First-principles data

Tl4Sr8Nb11ReO40 (space group P4, No. 75); DFT-r2SCAN; formation energy -2.86 eV/atom
AlGaAs2(112) [P-4m2] [zincblende (110)] on top of ErNiSb(110) [F-43m]; r²SCAN+rVV10 with HSE06 band edges (remark: 4f levels left out); valence offset (film less substrate) -0.521 eV; conduction offset (film less substrate) 0.831 eV
C11b Zr2Pd; EAM (force field); lowest optical phonon at the zone centre (negative if imaginary) 144.4 cm⁻¹
Mn3Rh4Si (space group I4/mmm, No. 139); DFT-r2SCAN; elastic constant (C11) 331 GPa; elastic constant (C12) 120 GPa; elastic constant (C13) 137 GPa; elastic constant (C33) 297 GPa; elastic constant (C44) 109 GPa; elastic constant (C66) 85.8 GPa